Calculated properties

| formula | space group | theory | result |
|---|---|---|---|
| Cu2Pt6Ni | Fmmm | DFT-r2SCAN | field gradient Vzz (Ni) 4.29 ×10²¹ V/m²; field gradient's asymmetry (Ni) 0.47; quadrupole coupling size (Ni) 16.8 MHz; highest NQR line (Ni) 8.71 MHz; field gradient Vzz (Cu) -0.66 ×10²¹ V/m²; field gradient's asymmetry (Cu) 0.68 |
| CaPaNb2O8 | I-4 | DFT-r2SCAN | electron density of states mass 11 m_e; effective density of conduction states at 300 K 9.7e+20 per cm³; distance to the next conduction band of its spin 0.02 eV; hole mass 27 m_e; hole density of states mass 16 m_e; effective density of valence states at 300 K 1.6e+21 per cm³ |